Within DFT (LDA), Li2Na2SeTe [P4mm] is found to have a volume of the unit cell of 126.1 Å³, a number of atoms in the cell of 6 and a volume per atom of 21.01 Å³.
Within DFT (r2SCAN), tungsten monosulfide [P-6m2] is found to have a cell volume V (2 atoms) of 28.84 Å³ and a volume per atom of 14.42 Å³.
Within r2SCAN+rVV10, ZnNi6Hf [P-6m2] is found to have a unit cell volume (8 atoms) of 93.96 Å³ and a volume per atom of 11.75 Å³.
TaW3 [P4_2/mmc] was studied in DFT (r2SCAN), where its unit cell volume (Z = 2) equals 132.7 Å³.
In2Ag2GeSe6 [Cc] was studied in hybrid DFT (HSE06), where its volume of the conventional unit cell equals 1203 Å³ and its number of formula units Z equals 4.
SnPtS3Se [Ima2] was studied in DFT (PBEsol), where its unit cell volume equals 542.9 Å³, its number of formula units Z equals 4 and its volume per atom equals 22.62 Å³.
La2Ir4Ga3Ge [P-4m2] was studied in DFT (r2SCAN), where its volume of the unit cell (Z = 1) equals 189.1 Å³ and its volume per atom equals 18.91 Å³.
Within DFT (r2SCAN), Zn3SSe2 [Immm] is found to have a cell volume V (Z = 2) of 215.1 Å³.
GaIn2NAs2 [P3m1] was studied in DFT (PBEsol), where its unit cell volume (Z = 1) equals 133.6 Å³ and its volume per atom equals 22.27 Å³.
In2Cu2Se3S [C2] was studied in DFT (PBE), where its volume of the conventional unit cell equals 389.9 Å³, its number of formula units Z equals 2 and its volume per atom equals 24.37 Å³.
Within DFT (PBE), Ta4IrB4 [C2/m] is found to have a unit cell volume of 212.0 Å³, a number of formula units Z of 2 and a volume per atom of 11.78 Å³.
Within DFT (r2SCAN), HfPtCu2 [P4/mmm] is found to have a unit cell volume (4 atoms) of 60.17 Å³ and a volume per atom of 15.04 Å³.